Simulation summary

Formula & Symmetry & System & Method & Remark & Formation energy with the Fermi level at midgap [eV] \\
\hline
alpha-strontium monoaluminate & - & interstitial Sr (Sr_i), in the growth that favours it most & r2SCAN with HSE06 band edges & further charges may be stable & -1.02 \\
V$_{2}$Bi$_{4}$O$_{11}$ & No. 8 & Ce replacing Bi, 4b (0 0.16 0), allowed μ$_{i}$ giving the lowest defect E$_{form}$ & r2SCAN with HSE06 band edges & The perfect crystal gains by a distortion that a defect or a carrier set off in another calculation, so it is probably unstable at 0 K, and these numbers are for the undistorted form & 0.53 \\
ZnGa2GeN4 & I-42m & Ga antisite on the Ge site (Ga_Ge), in equilibrium with the phases into which the crystal would decompose & r2SCAN with HSE06 band edges & further charges may be stable & 1.26 \\
zincblende boron monophosphide & F-43m & substitutional S on the P site (S_P), in the growth that favours it most & r2SCAN with HSE06 band edges & further charges may be stable & 1.20 \\
yttrium oxytelluride & I4/mmm & substitutional F on the Te site (F_Te), in the growth that favours it most & r2SCAN with HSE06 band edges & - & -0.43 \\
beta-TeO2 & Pbca & Cl on O's site, site 8c at 0.21 0.08 0.67, in the growth that favours it most & r2SCAN+rVV10 with HSE06 band edges & - & 1.14 \\
CdZnTe2 & R3m & substitutional Al on the Zn site (Al_Zn), in the growth that favours it most & r2SCAN+rVV10 with HSE06 band edges & - & 0.09 \\
Li6Ho(BO3)3 & P21/c & Li on Ho's site, in the growth that favours it most & r2SCAN with HSE06 band edges & further charges may be stable & 0.30 \\
SrMgB2O5 & P21/c & H at an interstitial site (H_i), in the growth that favours it most & r2SCAN with HSE06 band edges & - & 1.76 \\
Li2SrGeS4 & I-42m & Sr on Li's site, in the growth that favours it most & r2SCAN with HSE06 band edges & - & 1.21 \\
CuGa3As2Te2 & P-4m2 & substitutional C on the As site (C_As), in the growth that favours it most & r2SCAN+rVV10 with HSE06 band edges & - & 1.77 \\
Rb2Li2SiO4 & P-1 & Ce on Li's site, site 2i at 0.2 0.59 0.42, in the growth that favours it most & r2SCAN with HSE06 band edges & - & 2.16 \\